DFT results

AlCoNb (Amm2)
functional: DFT (r2SCAN)
volume: 14 Å³ per atom

CaCsH5Rb2 (Immm)
functional: r2SCAN+rVV10
volume: 23 Å³ per atom

Mn5Ga (Cmmm)
functional: DFT (r2SCAN)
volume: 15 Å³ per atom

AuGaSrZn2 (I4mm)
functional: DFT (r2SCAN)
volume: 21 Å³ per atom